| crystal | space group | case | experimental value | functional | remark | result |
|---|---|---|---|---|---|---|
| triclinic IrPdAg₂F₈ | P1̄, #2 | (010) face, Ag-terminated, with F beneath, from the bulk band edges | - | HSE06 hybrid DFT | - | surface electron affinity 5.71 eV |
| orthorhombic Al₂Au₂Zr | Pbcm, #57 | - | - | r2SCAN meta-GGA | - | volume 17.5 Å³ per atom |
| CaLa2RhO6 | P21/c | - | - | r2SCAN meta-GGA | - | shear modulus 59.2 GPa; Young's modulus 157 GPa; Poisson ratio 0.33; density 6.29 g/cm³; hydrostatic bulk modulus 149 GPa; universal anisotropy index 0.50 |
| hexagonal Rh₉Y₂B₆ | P6/mmm, #191 | - | - | r2SCAN meta-GGA | - | phonon-limited resistivity at 300 K along the best direction in r2SCAN 10.55 μΩ cm; ratio of the highest to the lowest resistivity by direction in r2SCAN 1.17; phonon-limited resistivity at 77 K by Ziman's formula in r2SCAN 1.56 μΩ cm; rise of the phonon-limited resistivity with temperature at 300 K in r2SCAN 0.407 % per K; Drude lifetime of the electrons at 300 K in r2SCAN 32.8 fs; plasma energy in r2SCAN 3.57 eV |
| rhombohedral Zn₄KP₃ | R3̄m, #166 | - | - | HSE06 + SOC | - | undoped conductivity over relaxation time (600 K) 0.00016 ×10¹⁸ per Ω m s; undoped conductivity over relaxation time (900 K) 0.013 ×10¹⁸ per Ω m s |
| trigonal K₃H₂I | P3̄m1, #164 | - | - | HSE06 hybrid DFT | - | calculated band gap 4.52 eV |
| orthorhombic Zn₅Fe | Cmmm, #65 | - | - | r2SCAN meta-GGA | - | bulk modulus 109 GPa |
| Ba5Mg4In | P4/mmm | - | - | r2SCAN meta-GGA | - | colour CIELAB (L*) 79; colour CIELAB (a*) -3; colour CIELAB (b*) 3; colour CIELAB (C*) 5 |
| orthorhombic Sn₄CuCa | Cmcm, #63 | - | - | r2SCAN meta-GGA | - | permittivity at 633 nm (ε1) -14; permittivity at 633 nm (ε2) 28 |
| Pm3̄m NiAl(110)/I4mm BaSrTi₂O₆(100) [perovskite (110)] interface | - | - | - | r2SCAN+rVV10 | - | shortest distance across 1.80 Å; interface dipole 1.02 eV |
| orthorhombic Th₂BeBaN₄ | Cmcm, #63 | - | - | r2SCAN meta-GGA | - | electron density of states mass 0.57 m_e; effective density of conduction states at 300 K 1.1e+19 per cm³; distance to the next conduction band 0.50 eV; hole mass 1.9 m_e; hole density of states mass 5.5 m_e; effective density of valence states at 300 K 3.2e+20 per cm³ |
| Y3SbO3 | C2/m | - | - | HSE06 + SOC | - | undoped carriers of each sign (600 K) 3.3e+16 per cm³; undoped carriers of each sign (900 K) 1.1e+18 per cm³ |
| orthorhombic PdCoGe | Cmcm, #63 | - | - | r2SCAN meta-GGA | - | shear modulus 52 GPa; Young's modulus 141 GPa |
| orthorhombic In₄PtIrY₂ | Amm2, #38 | (001) face, Y-terminated, with 2 In and Pt beneath | - | r2SCAN meta-GGA | - | work function 3.33 eV |
| tetragonal AuMg₃Ca₄ | P4/mmm, #123 | - | - | r2SCAN meta-GGA | - | wavelength (dip in reflectance) 540 nm; reflectance (dip in reflectance) 53 % |
| cubic SnRhMg | F4̄3m, #216 | - | - | r2SCAN meta-GGA | - | states at the Fermi level 0.54 per eV per atom |
| Cu2VO5 | Pnnm | - | - | HSE06 hybrid DFT | - | electronic permittivity 5.99; refractive index 2.45; birefringence 0.572; reflectance below the gap 0.176; electronic polarisability 15.5 Å³ per formula unit |
| rhombohedral Cu₂RuCa | R3m, #160 | - | - | PET-OMat-S (machine-learned potential) | - | shear modulus (Hill average) 26.85 GPa; Young's modulus (Hill average) 70.33 GPa; elastic constant C11 163.2 GPa; elastic constant C12 67.21 GPa; elastic constant C13 9.66 GPa; elastic constant C33 95.80 GPa |
| hexagonal Pt₅W | P6̄2m, #189 | - | - | SevenNet-0 (machine-learned potential) | - | lowest optical phonon at the zone centre (negative if imaginary) 58.35 cm⁻¹ |
| S_Ge at the NiGe(001)/Ge(001) interface | - | 2D concentration of 1.03×10¹⁴ atoms per cm² | - | HSE06 hybrid DFT | the contact is strongly strained; an idealized interface; the same calculation in r2SCAN failed its lab check | energy relative to the main interface site (in place of Ge, in the interior of Ge) 2.18 eV; energy relative to the main interface site (in place of Ge, in the third atomic layer of Ge) 0.61 eV; energy relative to the main interface site (as an interstitial, in the interface) -0.07 eV; energy relative to the main interface site (in place of Ge, in the interface) 0.03 eV; energy relative to the main interface site (in place of Ge, in the second atomic layer of NiGe) 0.00 eV; energy relative to the main interface site (in place of Ge, in the interior of NiGe) 1.05 eV |
| Ba(IO3)2·H2O | C2/c | - | formation enthalpy -1337 kJ/mol for Ba(IO3)2(H2O) (monoclinic, 298 K) | r2SCAN meta-GGA | - | energy of formation -1.11 eV per atom |
| rhombohedral LaGa₃B₄O₁₂ | R32, #155 | - | - | r2SCAN meta-GGA | without LO-TO splitting | top optical phonon 1345 cm⁻¹ |
| orthorhombic RhOsLaB₂ | F222, #22 | - | - | r2SCAN meta-GGA | - | mean Bader charge (La) 1.64 e; mean Bader charge (Os) -0.66 e; mean Bader charge (Rh) -0.55 e; mean Bader charge (B) -0.22 e |
| SrFeF6 | R-3m | - | - | r2SCAN+U | - | magnetisation 0.46 T; spin polarisation at Fermi level 100 % |